Calculated properties

triclinic C$_{24}$H$_{24}$N$_{2}$O$_{12}$ (space group P-1) was studied in r2SCAN+rVV10, where its enthalpy of formation equals -0.45 eV per atom.
Ru2Si3 (space group Pbcn) was studied in PET-MAD (a learned potential that was trained on r2SCAN), at its own relaxed structure and not DFT's, where its enthalpy of formation equals -0.62 eV per atom.
orthorhombic Ra$_{2}$MgO$_{3}$ (space group Immm) was studied in r2SCAN+rVV10, where its enthalpy of formation equals -2.55 eV per atom.
Experimentally, YbAs (Fm-3m) has a formation enthalpy of -61.8 kcal/mol (NaCl structure). NaCl-type ytterbium arsenide was studied in B3LYP, where its enthalpy of formation equals -0.95 eV per atom.
Within r2SCAN, tetragonal YOs$_{4}$Si$_{2}$ (space group P4$_{2}$/mnm) is found to have an enthalpy of formation of -0.52 eV per atom.
tetragonal ZrTlAl$_{2}$ (space group P4/mmm) was studied in LDA, where its enthalpy of formation equals -0.23 eV per atom.
Within r2SCAN+U, thortveitite-type manganese pyrovanadate is found to have an enthalpy of formation of -2.33 eV per atom.
Within r2SCAN, hexagonal AcIr$_{3}$Ge$_{2}$ (space group P6/mmm) is found to have an enthalpy of formation of -0.69 eV per atom.
orthorhombic Bi$_{2}$ZrSnS$_{6}$ (space group Cmc2$_{1}$) was studied in r2SCAN+rVV10, where its enthalpy of formation equals -0.84 eV per atom.
Th2CuIn (space group Fm-3m) was studied in r2SCAN, where its enthalpy of formation equals -0.10 eV per atom.
Within r2SCAN-L, tetragonal Co$_{2}$B (dicobalt boride) (space group I4/mcm) is found to have an enthalpy of formation of -0.20 eV per atom.
tetragonal YRu$_{4}$P$_{3}$ (space group P4/mmm) was studied in r2SCAN, where its enthalpy of formation equals -0.87 eV per atom.
Within PBEsol, SrRhAl4Si2 (space group P4/mmm) is found to have an enthalpy of formation of -0.55 eV per atom.
orthorhombic CaAu$_{2}$ (space group Imma) was studied in r2SCAN, where its enthalpy of formation equals -0.76 eV per atom.
orthorhombic In$_{3}$GaO$_{6}$ (space group Cmc2$_{1}$) was studied in r2SCAN, where its enthalpy of formation equals -1.83 eV per atom.
monoclinic Ti$_{6}$CO$_{3}$N$_{2}$ (space group C2/m) was studied in r2SCAN, where its enthalpy of formation equals -2.21 eV per atom.